First-principles data

* Ge$_{2}$BiSbSe$_{5}$ (space group #8): PET-OMat-S (machine-learned potential) unit cell volume 502.9 Å³, number of atoms in the cell 18
* CaNiIn$_{2}$ (space group #63): MACE-MPA-0 (machine-learned potential) unit-cell volume (16 atoms) 350.1 Å³
* β-Ti$_{3}$Au: HISS unit cell volume 130.0 Å³, number of formula units Z 2
* AuGeBi (space group #156): SOGGA conventional cell volume 68.49 Å³, number of formula units Z 1
* NbIrAgAl (space group F-43m): HSE06 cell volume V 252.6 Å³, number of atoms in the cell 16
* SrCuO$_{6}$I (space group #149): GGA-PBEsol volume of the conventional unit cell 122.3 Å³, number of atoms in the cell 9
* Hf3Ti2Si3 (space group P63/mcm): GGA-PBEsol conventional cell volume 266.7 Å³, number of atoms in the cell 16, volume per atom 16.67 Å³
* Tl$_{2}$ZrCl$_{4}$Br$_{2}$ (space group #12): GGA-PBEsol conventional cell volume 525.5 Å³, number of formula units Z 2
* B2 RuAl (space group #221): PET-OMAD-S (machine-learned potential) conventional cell volume (Z = 1) 26.31 Å³, volume per atom 13.15 Å³
* Hf5Zr3N4 (space group Cm): GGA-PBEsol conventional cell volume (24 atoms) 371.6 Å³
* HfFe (space group Pm-3m): r²SCAN volume of the unit cell 30.74 Å³, number of formula units Z 1
* BaNbO(IO$_{3}$)$_{5}$ (space group #9): r²SCAN+rVV10 cell volume 1400 Å³, number of formula units Z 4
* Nb$_{6}$AlGa (space group #200): GGA-PBEsol cell volume V (8 atoms) 134.9 Å³, volume per atom 16.86 Å³
* CaLaCrVO$_{6}$ (space group #7): r²SCAN+U volume of the conventional unit cell 226.2 Å³, number of atoms in the cell 20, volume per atom 11.31 Å³
* Cd4SSe3 (space group Cm): LDA unit cell volume (16 atoms) 427.8 Å³
* HfSiP (space group #129): r²SCAN unit cell volume 100.1 Å³, number of atoms in the cell 6